Calculated properties

HSE06+D3 predicts that T1-Mo5Si3 has a unit cell volume (Z = 4) of 432.3 Å³.
r²SCAN predicts that Hf2ZrGeO8 (P2) has a unit cell volume of 157.0 Å³ and a number of atoms in the cell of 12.
r²SCAN gives DyCoGa5 (No. 123) a unit cell volume (Z = 1) of 117.7 Å³.
PBEsol gives In2GaAl3Sb6 (No. 157) a unit cell volume of 368.6 Å³ and a number of formula units Z of 1.
r²SCAN predicts that Sr2Pt3Zn4In (No. 115) has a unit cell volume of 202.8 Å³ and a number of atoms in the cell of 10.
HSE06 gives HfTi2O6 (No. 141) a unit cell volume of 439.2 Å³ and a number of atoms in the cell of 36.
rev-vdW-DF2 gives Pb2TeI2 (No. 166) a unit cell volume (hexagonal axes) of 590.5 Å³ and a number of atoms in the cell of 15.
PET-MAD-S 1.6+D3(BJ) (machine-learned potential) predicts that Hf3ZrSSe7 (No. 8) has a unit cell volume of 598.0 Å³ and a number of formula units Z of 2.